Calculated properties

IrRu$_2$Ti$_3$ in P4/mmm
functional: PET-OMAD-S (machine-learned potential)
volume of the unit cell: 85.68 Å³
number of atoms in the cell: 6